Formula, Symmetry, Functional, Result
orthorhombic CoSe, #59, DFT (r2SCAN), mean Co spin moment together with the spin it induces in its surroundings 1.98 Bohr magnetons
cubic V₆MnFe, #200, DFT (r2SCAN), mean V spin moment together with the spin it induces in its surroundings 0.41 Bohr magnetons; mean Mn spin moment together with the spin it induces in its surroundings 2.4 Bohr magnetons; mean Fe spin moment together with the spin it induces in its surroundings 1.73 Bohr magnetons
tetragonal Fr₂EuF₄, #139, r²SCAN+U, mean Eu spin moment together with the spin it induces in its surroundings 6.98 Bohr magnetons
triclinic Li₂MnV(PO₄)₂F₂, #2, r²SCAN+U, mean Mn spin moment together with the spin it induces in its surroundings 4 Bohr magnetons; mean V spin moment together with the spin it induces in its surroundings 2 Bohr magnetons
CrF3, Pm-3m, r²SCAN+U, mean Cr spin moment together with the spin it induces in its surroundings 3 Bohr magnetons
triclinic Li₂MnNpO₆, #1, r²SCAN+U, mean Mn spin moment together with the spin it induces in its surroundings 4 Bohr magnetons
trigonal K₃Fe(PO₄)₂, #164, r²SCAN+U, mean Fe spin moment together with the spin it induces in its surroundings 5 Bohr magnetons
melanothallite (Cu₂OCl₂), -, r²SCAN+U, mean Cu spin moment together with the spin it induces in its surroundings 1 Bohr magnetons